Computed values

Co2Ni3 (I4/mmm, tetragonal); PET-OMat-S (machine-learned potential); conventional cell volume 108.0 Å³; number of atoms in the cell 10; volume per atom 10.80 Å³
BO4V (I-4, tetragonal); r²SCAN; unit-cell volume 167.9 Å³; number of atoms in the cell 12
InN4Sc2Y (I-4m2, tetragonal); PBEsol; unit cell volume (16 atoms) 196.9 Å³; volume per atom 12.31 Å³
Hf3S5Se (Cm, monoclinic); PBE+D3(BJ); cell volume 397.0 Å³; number of formula units Z 2
In2Pt2Sr (I4/mmm, tetragonal); r²SCAN; unit cell volume (Z = 2) 231.1 Å³
Co6O12PV (P1, triclinic); PBE+U; cell volume V (Z = 1) 204.6 Å³; volume per atom 10.23 Å³
CPbSiSn (Cm, monoclinic); PBEsol (remark: doubtful: the cell's symmetry or starting geometry may have kept it from a lower structure); conventional cell volume (24 atoms) 496.6 Å³
Zr2NbAg (P4/mmm); SCAN; volume of the unit cell (Z = 1) 79.94 Å³; volume per atom 19.98 Å³